{"formula": "Ag2Cr2GeS6", "sg": "No. 12", "xc": "r2SCAN", "principal EFG component V_zz at the Ge site [×10²¹ V/m²]": -3.37, "η_Q(Ge)": 0.11, "magnitude of the Ge quadrupole coupling constant [MHz]": 16.0, "frequency of the uppermost Ge NQR line [MHz]": 2.66}
{"formula": "BaV3O8", "sg": "No. 11", "xc": "r²SCAN+U", "principal EFG component V_zz at the Ba site [×10²¹ V/m²]": -5.19, "η_Q(Ba)": 0.17, "magnitude of the Ba quadrupole coupling constant [MHz]": 29.6, "frequency of the uppermost Ba NQR line [MHz]": 14.9}
{"formula": "NiRhZn", "sg": "P-3m1", "xc": "r2SCAN", "principal EFG component V_zz at the Rh site [×10²¹ V/m²]": -1.31, "η_Q(Rh)": 0.00, "principal EFG component V_zz at the Zn site [×10²¹ V/m²]": -1.09, "η_Q(Zn)": 0.00, "magnitude of the Zn quadrupole coupling constant [MHz]": 3.22, "frequency of the uppermost Zn NQR line [MHz]": 0.967}
{"formula": "Mg6GaAl2", "sg": "No. 15", "xc": "r2SCAN", "principal EFG component V_zz at the Ga site [×10²¹ V/m²]": 7.49, "η_Q(Ga)": 0.23, "magnitude of the Ga quadrupole coupling constant [MHz]": 31.0, "frequency of the uppermost Ga NQR line [MHz]": 15.6, "principal EFG component V_zz at the Al site [×10²¹ V/m²]": -0.81, "η_Q(Al)": 0.70}
{"formula": "CaY2Te4", "sg": "No. 63", "xc": "r²SCAN+rVV10", "principal EFG component V_zz at the Ca site [×10²¹ V/m²]": 2.44, "η_Q(Ca)": 0.40, "magnitude of the Ca quadrupole coupling constant [MHz]": 2.41, "frequency of the uppermost Ca NQR line [MHz]": 0.508, "principal EFG component V_zz at the Y site [×10²¹ V/m²]": -2.63, "η_Q(Y)": 0.12}
{"formula": "LiBi3O4Br2", "sg": "No. 38", "xc": "r2SCAN", "principal EFG component V_zz at the Li site [×10²¹ V/m²]": 0.29, "η_Q(Li)": 0.02, "magnitude of the Li quadrupole coupling constant [MHz]": 0.277, "frequency of the uppermost Li NQR line [MHz]": 0.139, "principal EFG component V_zz at the O site [×10²¹ V/m²]": -5.77, "η_Q(O)": 0.15}
{"formula": "Sc2NiIrIn4", "sg": "Amm2", "xc": "r2SCAN", "principal EFG component V_zz at the Ni site [×10²¹ V/m²]": 1.29, "η_Q(Ni)": 0.91, "magnitude of the Ni quadrupole coupling constant [MHz]": 5.05, "frequency of the uppermost Ni NQR line [MHz]": 2.85}
{"formula": "MnCuAu4", "sg": "C2/m", "xc": "r2SCAN", "principal EFG component V_zz at the Mn site [×10²¹ V/m²]": -1.57, "η_Q(Mn)": 0.49, "magnitude of the Mn quadrupole coupling constant [MHz]": 12.6, "frequency of the uppermost Mn NQR line [MHz]": 3.61, "principal EFG component V_zz at the Cu site [×10²¹ V/m²]": -1.15, "η_Q(Cu)": 0.43}
{"formula": "CaAg2P2", "sg": "I4/mmm", "xc": "r2SCAN", "principal EFG component V_zz at the P site [×10²¹ V/m²]": 9.12, "η_Q(P)": 0.00}
{"formula": "CuZnGa3", "sg": "No. 12", "xc": "r2SCAN", "principal EFG component V_zz at the Cu site [×10²¹ V/m²]": -1.26, "η_Q(Cu)": 0.06, "magnitude of the Cu quadrupole coupling constant [MHz]": 6.70, "frequency of the uppermost Cu NQR line [MHz]": 3.35, "principal EFG component V_zz at the Zn site [×10²¹ V/m²]": -4.20, "η_Q(Zn)": 0.75}
{"formula": "NaSCN·2H2O", "sg": "No. 15", "xc": "r²SCAN+rVV10", "principal EFG component V_zz at the C site [×10²¹ V/m²]": -3.52, "η_Q(C)": 0.01, "principal EFG component V_zz at the N site [×10²¹ V/m²]": -4.52, "η_Q(N)": 0.03, "magnitude of the N quadrupole coupling constant [MHz]": 2.23, "frequency of the uppermost N NQR line [MHz]": 1.69}
{"formula": "PbNi6Mn2Te3O18", "sg": "No. 176", "xc": "r²SCAN+U", "principal EFG component V_zz at the Mn site [×10²¹ V/m²]": -3.86, "η_Q(Mn)": 0.00, "magnitude of the Mn quadrupole coupling constant [MHz]": 30.8, "frequency of the uppermost Mn NQR line [MHz]": 9.24, "principal EFG component V_zz at the Te site [×10²¹ V/m²]": 2.03, "η_Q(Te)": 0.18}
{"formula": "SrFeOS", "sg": "P21/m", "xc": "r2SCAN", "principal EFG component V_zz at the Sr site [×10²¹ V/m²]": 6.56, "η_Q(Sr)": 0.58, "magnitude of the Sr quadrupole coupling constant [MHz]": 48.4, "frequency of the uppermost Sr NQR line [MHz]": 7.85, "principal EFG component V_zz at the Fe site [×10²¹ V/m²]": 12.3, "η_Q(Fe)": 0.02}
{"formula": "Rb4PbP2S8", "sg": "No. 72", "xc": "r²SCAN+rVV10", "principal EFG component V_zz at the Pb site [×10²¹ V/m²]": -8.43, "η_Q(Pb)": 0.70, "principal EFG component V_zz at the P site [×10²¹ V/m²]": 1.15, "η_Q(P)": 0.31}
{"formula": "TiCuZn2", "sg": "No. 123", "xc": "r2SCAN", "principal EFG component V_zz at the Ti site [×10²¹ V/m²]": 1.51, "η_Q(Ti)": 0.00, "magnitude of the Ti quadrupole coupling constant [MHz]": 9.04, "frequency of the uppermost Ti NQR line [MHz]": 1.94, "principal EFG component V_zz at the Cu site [×10²¹ V/m²]": 0.59, "η_Q(Cu)": 0.00}
{"formula": "MgPd3Ag", "sg": "No. 15", "xc": "r2SCAN", "principal EFG component V_zz at the Mg site [×10²¹ V/m²]": -0.47, "η_Q(Mg)": 0.25, "magnitude of the Mg quadrupole coupling constant [MHz]": 2.25, "frequency of the uppermost Mg NQR line [MHz]": 0.668, "principal EFG component V_zz at the Ag site [×10²¹ V/m²]": -4.23, "η_Q(Ag)": 0.46}
{"formula": "C16H16N2O4S", "sg": "P21", "xc": "r²SCAN+rVV10", "principal EFG component V_zz at the S site [×10²¹ V/m²]": -18.4, "η_Q(S)": 0.20, "magnitude of the S quadrupole coupling constant [MHz]": 30.9, "frequency of the uppermost S NQR line [MHz]": 15.5}
{"formula": "NaIn3S5", "sg": "No. 55", "xc": "r2SCAN", "principal EFG component V_zz at the Na site [×10²¹ V/m²]": -0.61, "η_Q(Na)": 0.56, "magnitude of the Na quadrupole coupling constant [MHz]": 1.54, "frequency of the uppermost Na NQR line [MHz]": 0.810}
{"formula": "C14H15N3S", "sg": "No. 2", "xc": "r²SCAN+rVV10", "principal EFG component V_zz at the S site [×10²¹ V/m²]": 21.4, "η_Q(S)": 0.58, "magnitude of the S quadrupole coupling constant [MHz]": 36.0, "frequency of the uppermost S NQR line [MHz]": 19.0}
{"formula": "La6MnGe2S14", "sg": "No. 143", "xc": "r2SCAN", "principal EFG component V_zz at the Mn site [×10²¹ V/m²]": 0.046, "η_Q(Mn)": 0.01, "magnitude of the Mn quadrupole coupling constant [MHz]": 0.364, "frequency of the uppermost Mn NQR line [MHz]": 0.109}
{"formula": "Hg2ZnO2(SeO4)", "sg": "No. 2", "xc": "r2SCAN", "principal EFG component V_zz at the Zn site [×10²¹ V/m²]": -2.42, "η_Q(Zn)": 0.83, "magnitude of the Zn quadrupole coupling constant [MHz]": 7.14, "frequency of the uppermost Zn NQR line [MHz]": 1.94, "principal EFG component V_zz at the Se site [×10²¹ V/m²]": -2.87, "η_Q(Se)": 0.22}
{"formula": "CsCdAuSe2", "sg": "No. 67", "xc": "r²SCAN+rVV10", "principal EFG component V_zz at the Se site [×10²¹ V/m²]": 8.77, "η_Q(Se)": 0.88}
{"formula": "EuAcPd4", "sg": "No. 216", "xc": "r2SCAN", "principal EFG component V_zz at the Eu site [×10²¹ V/m²]": 0.00, "principal EFG component V_zz at the Ac site [×10²¹ V/m²]": 0.00, "principal EFG component V_zz at the Pd site [×10²¹ V/m²]": -12.3, "η_Q(Pd)": 0.00, "magnitude of the Pd quadrupole coupling constant [MHz]": 196, "frequency of the uppermost Pd NQR line [MHz]": 58.8}
{"formula": "Pd3AgAu3", "sg": "No. 176", "xc": "r2SCAN", "principal EFG component V_zz at the Pd site [×10²¹ V/m²]": 0.73, "magnitude of the Pd quadrupole coupling constant [MHz]": 11.6, "frequency of the uppermost Pd NQR line [MHz]": 3.31, "principal EFG component V_zz at the Ag site [×10²¹ V/m²]": 1.29, "η_Q(Ag)": 0.00}
{"formula": "CrNi9Sn2", "sg": "No. 123", "xc": "r2SCAN", "principal EFG component V_zz at the Cr site [×10²¹ V/m²]": 1.09, "η_Q(Cr)": 0.00, "magnitude of the Cr quadrupole coupling constant [MHz]": 3.95, "frequency of the uppermost Cr NQR line [MHz]": 1.98, "principal EFG component V_zz at the Sn site [×10²¹ V/m²]": 0.67, "η_Q(Sn)": 0.00}
{"formula": "Ag2GeF8", "sg": "No. 12", "xc": "r²SCAN+rVV10", "principal EFG component V_zz at the Ag site [×10²¹ V/m²]": 20.5, "η_Q(Ag)": 0.19, "principal EFG component V_zz at the Ge site [×10²¹ V/m²]": 3.85, "η_Q(Ge)": 0.04, "magnitude of the Ge quadrupole coupling constant [MHz]": 18.3, "frequency of the uppermost Ge NQR line [MHz]": 3.04}
{"formula": "BiInS2", "sg": "No. 15", "xc": "r²SCAN+rVV10", "principal EFG component V_zz at the Bi site [×10²¹ V/m²]": 80.8, "η_Q(Bi)": 0.07, "magnitude of the Bi quadrupole coupling constant [MHz]": 824, "frequency of the uppermost Bi NQR line [MHz]": 137, "principal EFG component V_zz at the In site [×10²¹ V/m²]": -7.43, "η_Q(In)": 0.34}
{"formula": "VRh5Ir6", "sg": "No. 71", "xc": "r2SCAN", "principal EFG component V_zz at the V site [×10²¹ V/m²]": 0.57, "η_Q(V)": 0.25, "magnitude of the V quadrupole coupling constant [MHz]": 0.718, "frequency of the uppermost V NQR line [MHz]": 0.153}
{"formula": "Bi2O3", "sg": "R-3c", "xc": "r2SCAN", "principal EFG component V_zz at the Bi site [×10²¹ V/m²]": -45.4, "η_Q(Bi)": 0.00, "magnitude of the Bi quadrupole coupling constant [MHz]": 463, "frequency of the uppermost Bi NQR line [MHz]": 77.2, "principal EFG component V_zz at the O site [×10²¹ V/m²]": -4.86, "η_Q(O)": 0.19}
{"formula": "Na2SrCeO4", "sg": "P2/m", "xc": "r2SCAN", "principal EFG component V_zz at the Sr site [×10²¹ V/m²]": 8.63, "η_Q(Sr)": 0.70, "magnitude of the Sr quadrupole coupling constant [MHz]": 63.6, "frequency of the uppermost Sr NQR line [MHz]": 10.2, "principal EFG component V_zz at the Ce site [×10²¹ V/m²]": 18.2, "η_Q(Ce)": 0.42}
{"formula": "Y2Ir2In", "sg": "No. 15", "xc": "r2SCAN", "principal EFG component V_zz at the Y site [×10²¹ V/m²]": 6.43, "η_Q(Y)": 0.78, "principal EFG component V_zz at the In site [×10²¹ V/m²]": -15.1, "η_Q(In)": 0.04, "magnitude of the In quadrupole coupling constant [MHz]": 282, "frequency of the uppermost In NQR line [MHz]": 47.0}
{"formula": "BaBi5", "sg": "No. 71", "xc": "r²SCAN+rVV10", "principal EFG component V_zz at the Ba site [×10²¹ V/m²]": -5.97, "η_Q(Ba)": 0.68, "magnitude of the Ba quadrupole coupling constant [MHz]": 34.1, "frequency of the uppermost Ba NQR line [MHz]": 18.3}